| Compound | Symmetry | Case | Functional | Remark | Result |
|---|---|---|---|---|---|
| zinc-blende gallium(III) phosphide | - | complex formed by S at the P position and N at the P position | hybrid DFT (HSE06) | shallow levels aren't counted | highest stable charge state q_max 1 e |
| h-boron nitride | - | complex formed by a B-site vacancy and C at the N position | hybrid DFT (HSE06) | C_N–v_B(+2) can rearrange into a lower defect; C_N–v_B can rearrange into a lower defect; shallow levels aren't counted | highest stable charge state q_max 2 e |
| C | Fd-3m | Sn on C's site next to a vacancy of C | hybrid DFT (HSE06) | shallow levels aren't counted | highest stable charge state q_max 2 e; lowest stable net charge -2 e |
| α-quartz silicon dioxide | P3221 | complex formed by an interstitial Li atom and a Si-site vacancy | hybrid DFT (HSE06) | the host may rearrange around v_Si–Li_i(+1); shallow levels aren't counted | highest stable charge state q_max 1 e |
| monoclinic ZrO2 | P21/c | Al on Zr's site next to a vacancy of O | hybrid DFT (HSE06) | shallow levels aren't counted | highest stable charge state q_max 2 e; lowest stable net charge -1 e |
| zinc-blende gallium(III) arsenide | - | complex formed by Se at the As position and O at the As position | hybrid DFT (HSE06) | shallow levels aren't counted | highest stable charge state q_max 2 e |
| hexagonal lanthanum(III) oxide | P-3m1 | complex formed by Zr at the La position and Sr at the La position | hybrid DFT (HSE06) | the host may rearrange around Sr_La–Zr_La(+1); shallow levels aren't counted | highest stable charge state q_max 1 e |
| sphalerite (zinc(II) sulfide) | - | complex formed by Al at the Zn position and Al at the Zn position | hybrid DFT (HSE06) | shallow levels aren't counted | highest stable charge state q_max 2 e; lowest stable net charge 0 e |
| β-gallia | - | complex formed by Zn at the Ga position and Fe at the Ga position | hybrid DFT (HSE06) | shallow levels aren't counted | highest stable charge state q_max 2 e; lowest stable net charge -1 e |
| MgO | Fm-3m | N on O's site | hybrid DFT (HSE06) | N_O(+4) may not be converged; shallow levels aren't counted | highest stable charge state q_max 4 e |
| hafnium zirconate | Pc | complex formed by Si at the Hf position and Al at the Zr position, ordered arrangement of the alloy atoms | hybrid DFT (HSE06) | the host may rearrange around Al_Zr–Si_Hf(+2); shallow levels aren't counted | highest stable charge state q_max 2 e |
| rutile stannic oxide | - | complex formed by Zn at the Sn position and Ga at the Sn position | hybrid DFT (HSE06) | the host may rearrange around Ga_Sn–Zn_Sn(0); shallow levels aren't counted | highest stable charge state q_max 0 e |